Computed values

- TiHfSr2Se6 in P4mm: GGA-PBEsol volume of the unit cell 261.9 Å³, number of formula units Z 1
- ZnCr2(PO4)2 in C2/c: r2SCAN+U conventional cell volume (Z = 8) 1266 Å³
- B2 PdAl in Pm-3m: r2SCAN+D3 conventional cell volume (2 atoms) 27.94 Å³
- Cd2Zn3O5 in R3m: GGA-PBEsol volume of the conventional unit cell (hexagonal axes) 404.0 Å³, number of formula units Z 3, volume per atom 13.47 Å³
- In2Ru2LaB in P4/mmm: BEEF-vdW unit cell volume 115.3 Å³, number of atoms in the cell 6
- GdAu3O6 in I41/a: HSE volume of the unit cell 1109 Å³, number of formula units Z 8
- Na4Ti11O24 in C2/m: r²SCAN cell volume V 1889 Å³, number of formula units Z 4
- Fe6CGe2 in P-62m: r²SCAN conventional cell volume 100.0 Å³, number of atoms in the cell 9, volume per atom 11.11 Å³
- CrAs2 in P-6m2: SCAN volume of the unit cell 50.35 Å³, number of atoms in the cell 3, volume per atom 16.78 Å³
- Ga3Al3N5Sb in Cm: PBE+D4 conventional cell volume 320.6 Å³, number of atoms in the cell 24
- spinel ZnY2S4: r²SCAN conventional cell volume 1322 Å³, number of atoms in the cell 56, volume per atom 23.60 Å³
- Bi8Ag7CsF32 in Cm: r2SCAN0 volume of the conventional unit cell 1510 Å³, number of formula units Z 2
- V2Sb3O8 in C2/c: PBE+U unit cell volume (52 atoms) 732.7 Å³
- Ag5In in P4/mmm: r2SCAN+SOC volume of the conventional unit cell (Z = 1) 109.3 Å³
- AlBN2 in Pmc21: HSE conventional cell volume (8 atoms) 63.84 Å³
- Zn3CdMg2Se6 in P3m1: GGA-PBEsol unit cell volume 235.5 Å³, number of formula units Z 1